At the r2SCAN+U level, Mn2SiO4 [I-42d] shows a unit cell volume (Z = 4) of 345.8 Å³ and a volume per atom of 12.35 Å³.

At the r2SCAN meta-GGA level, Zr2Fe2Co15 [R-3m] shows a unit cell volume (hexagonal axes) of 692.6 Å³ and a number of formula units Z of 3.

At the PET-MAD-S 1.6 (machine-learned potential) level, Au1 Pd2 Tl1 [P4$_2$/mmc, no. 131] (remark: doubtful: it relaxed to a cell whose proportions differ from the given one's by over 8%) shows a unit cell volume of 281.1 Å³, a number of formula units Z of 4 and a volume per atom of 17.57 Å³.

According to DFT (PBEsol), Ge1 La4 Si3 Zn4 [C2, no. 5] has a unit cell volume of 521.5 Å³, a number of atoms in the cell of 24 and a volume per atom of 21.73 Å³.